Computed values

At the r2SCAN+U level, CrVOF3 (P1) shows a unit cell volume of 71.46 Å³ and a number of formula units Z of 1.

At the PET-MAD-S 1.6 (machine-learned potential) level, Hf$_2$PdS$_6$ (P$\bar{1}$, triclinic) shows a cell volume of 196.2 Å³, a number of atoms in the cell of 9 and a volume per atom of 21.80 Å³.

According to r2SCAN+rVV10, La$_3$SbS$_6$ (P2$_1$, monoclinic) has a cell volume V (20 atoms) of 537.0 Å³.

According to r²SCAN, ZrAl3-type Pd$_3$In (I4/mmm, tetragonal) has a unit cell volume of 255.5 Å³ and a number of formula units Z of 4.

According to PBEsol, ZrMg2Ga (I4/mmm) has a unit cell volume (Z = 2) of 160.2 Å³.

At the HSE06 level, LiAlTe$_2$ (lithium aluminum telluride) (I$\bar{4}$2d, tetragonal) shows a unit cell volume (Z = 4) of 479.4 Å³.

At the PBEsol level, HfPdZn$_2$ (F$\bar{4}$3m, cubic) shows a unit cell volume of 247.7 Å³, a number of atoms in the cell of 16 and a volume per atom of 15.48 Å³.

At the LDA level, Ba$_2$AlTaO$_6$ (barium aluminum tantalate) (Fm$\bar{3}$m, cubic) shows a unit cell volume of 494.2 Å³, a number of formula units Z of 4 and a volume per atom of 12.35 Å³.

At the HSE06 level, Pb$_5$S$_4$Se (C2/m, monoclinic) shows a cell volume V of 542.5 Å³ and a number of formula units Z of 2.

According to r²SCAN, CaCdHf2O6 (R3) has a unit cell volume (hexagonal axes) of 386.4 Å³ and a number of formula units Z of 3.

At the r2SCAN+rVV10 level, GdAgMg$_8$Hg$_{22}$Te$_{32}$ (Cm, monoclinic) shows a cell volume of 4361 Å³, a number of atoms in the cell of 128 and a volume per atom of 34.07 Å³.

According to MACE-MPA-0 (machine-learned potential), Mn4Ni5 (I4/mmm) (remark: not the ground state) has a volume of the unit cell of 212.6 Å³ and a number of atoms in the cell of 18.

According to PBE+D3(BJ), Li$_4$OI$_2$ (I4/mmm, tetragonal) has a volume of the conventional unit cell of 241.0 Å³, a number of atoms in the cell of 14 and a volume per atom of 17.22 Å³.

At the vdW-DF-cx level, SrLaZn$_2$Sb$_2$ (P$\bar{3}$m1, trigonal) shows a unit cell volume of 159.3 Å³, a number of formula units Z of 1 and a volume per atom of 26.56 Å³.

At the r2SCAN+rVV10 level, Hg5Re2O10 (P21/c) shows a volume of the conventional unit cell (Z = 2) of 581.4 Å³.

According to PBEsol, ZrRhNiGa (F$\bar{4}$3m, cubic) has a unit cell volume (Z = 4) of 234.5 Å³.

According to PBEsol, Na$_5$F$_4$Br (I4/m, tetragonal) has a unit-cell volume of 309.5 Å³, a number of atoms in the cell of 20 and a volume per atom of 15.47 Å³.

At the r²SCAN level, SrTi$_2$HfO$_6$ (P4/mmm, tetragonal) shows a unit-cell volume of 115.1 Å³ and a number of formula units Z of 1.

At the r²SCAN level, Ag$_4$MgF$_6$ (P4/mnc, tetragonal) shows a volume of the conventional unit cell (Z = 2) of 305.4 Å³ and a volume per atom of 13.88 Å³.

According to r²SCAN, Cs2ZrF6 (P-3m1) has a conventional cell volume (9 atoms) of 176.6 Å³.

At the r2SCAN+U level, Cs$_2$CaPuI$_6$ (Fm$\bar{3}$m, cubic) shows a unit cell volume (Z = 4) of 1974 Å³.

At the r²SCAN level, WAlO4 (P-3m1) shows a unit cell volume of 184.4 Å³, a number of atoms in the cell of 12 and a volume per atom of 15.37 Å³.

According to PBEsol, PdFe (R$\bar{3}$m, rhombohedral) has a cell volume V (hexagonal axes, 6 atoms) of 79.93 Å³.

According to HSE06, MnGa$_4$ (Im$\bar{3}$m, cubic) has a cell volume V (Z = 2) of 181.4 Å³.

At the r²SCAN level, Na$_2$SiO$_2$Te (P2$_1$, monoclinic) shows a conventional cell volume (Z = 2) of 245.2 Å³ and a volume per atom of 20.43 Å³.

According to PBEsol, ZrNbCN (P3m1, trigonal) has a volume of the conventional unit cell (4 atoms) of 45.56 Å³.

At the PBE level, LiSc2Al9 (P4/mmm) shows a cell volume V (Z = 1) of 203.9 Å³.

According to HSE06, AlZrCN (R3m) has a conventional cell volume (hexagonal axes, Z = 3) of 130.5 Å³.

According to r²SCAN, Mg$_3$Y$_2$CuAu (Amm2, orthorhombic) has a unit cell volume (Z = 2) of 325.4 Å³.

According to SevenNet-l3i5 (machine-learned potential), LaLuO$_3$ (lanthanum lutetium oxide) (P3m1, trigonal) has a volume of the conventional unit cell of 73.70 Å³ and a number of atoms in the cell of 5.

At the r²SCAN level, Cr$_2$Ga$_3$Si (C2, monoclinic) shows a cell volume (12 atoms) of 175.0 Å³.

According to MACE-MPA-0 (machine-learned potential), MgY$_2$MnB (P4/mmm, tetragonal) has a volume of the unit cell of 104.9 Å³ and a number of formula units Z of 1.